We ran r2SCAN meta-GGA on LaPtAg (Cmcm) and found that its plasma frequency is 4.00 eV, its rms Fermi velocity is 5.33 ×10⁵ m/s, its resistivity times mean free path is 17.2 ×10⁻¹⁶ Ω m², its lowest plasma frequency is 3.54 eV, its highest plasma frequency is 4.34 eV and its resistivity times mean free path along best axis is 14.9 ×10⁻¹⁶ Ω m². We ran DFT (PBEsol) on the (0001) face of A-type Ho<sub>2</sub>O<sub>3</sub> (thickness t = 11.5 Å) (remark: not the ground state) and found that its work function is 4.96 eV. Measurements on Ho2O3 (Ia-3) find a work function of 2.3 eV (apparent, from Richardson plot, thermionic emission).